Computed values

RhCoKF6 in P312, no. 149 by r²SCAN+U -> unit cell volume (9 atoms) 141.8 Å³
Mg2Sr3BaSbAs3 in Cm, no. 8 by DFT-PBEsol -> cell volume V 606.8 Å³, number of formula units Z 2, volume per atom 30.34 Å³
Cd3Zn2SeTe4 in P1, no. 1 by DFT-PBEsol -> cell volume 303.4 Å³, number of atoms in the cell 10, volume per atom 30.34 Å³
Hg2Ge2N3As in C2 by r²SCAN+rVV10 -> cell volume (Z = 2) 255.9 Å³
CuPt7 in Fm-3m, no. 225 by MACE-MPA-0 (machine-learned potential) -> unit cell volume 486.6 Å³, number of formula units Z 4, volume per atom 15.21 Å³
IrZrBa in P4/nmm, no. 129 by DFT-r2SCAN -> volume of the conventional unit cell 169.6 Å³, number of atoms in the cell 6
InCd2CuS4 in Fmm2, no. 42 by WC -> conventional cell volume (Z = 4) 725.1 Å³
MgBa2F6 in I4/mmm, no. 139 by DFT-r2SCAN -> volume of the unit cell 266.5 Å³, number of atoms in the cell 18, volume per atom 14.81 Å³
SnMgGe2O6 in R3, no. 146 by DFT (LDA) (remark: doubtful: it relaxed to a cell whose proportions differ from the given one's by over 8%) -> unit cell volume (hexagonal axes) 378.2 Å³, number of formula units Z 3
NiPd2Au in P4/mmm by DFT-r2SCAN -> cell volume V 58.76 Å³, number of atoms in the cell 4
Sc2IrGe2 in C2/m by DFT-r2SCAN -> unit cell volume 362.4 Å³, number of formula units Z 4
CuNi3MnMg in R3m, no. 160 by DFT-r2SCAN -> cell volume (hexagonal axes, Z = 3) 227.7 Å³, volume per atom 12.65 Å³
Dy2Ir3Ge5 in Ibam by DFT-r2SCAN -> unit-cell volume 714.4 Å³, number of formula units Z 4
Ag3TeSe3Cl in R3m by DFT-r2SCAN -> unit cell volume (hexagonal axes) 674.1 Å³, number of atoms in the cell 24
GaAuTe2 in I-42d, no. 122 by optB88-vdW -> unit cell volume 507.9 Å³, number of formula units Z 4
GaPt2Sc in P4/mmm, no. 123 by DFT (LDA) -> conventional cell volume (Z = 1) 62.21 Å³
YNi2Zn in Pmma by PET-OMat-S (machine-learned potential) -> unit cell volume (Z = 2) 129.0 Å³
MnPd5 in Amm2 by PET-OMat-S (machine-learned potential) -> unit cell volume (12 atoms) 182.6 Å³
NbS2I2 in P-1, no. 2 by HSEsol -> cell volume 296.3 Å³, number of formula units Z 2
AlMoV2 in Ama2, no. 40 by HSE12+SOC -> unit cell volume 222.3 Å³, number of formula units Z 4
NaIn2NpBr6 in R3 by r²SCAN+rVV10 -> cell volume (hexagonal axes) 1042 Å³, number of atoms in the cell 30
PbCdSSe in P-6m2, no. 187 by DFT-r2SCAN -> volume of the unit cell (Z = 2) 199.4 Å³
NiLu2Sb2 in P-4m2, no. 115 by DFT-r2SCAN -> cell volume (Z = 1) 117.0 Å³
Tl4SSe in P-1 by PET-MAD-S 1.6 (machine-learned potential) -> cell volume V (6 atoms) 191.8 Å³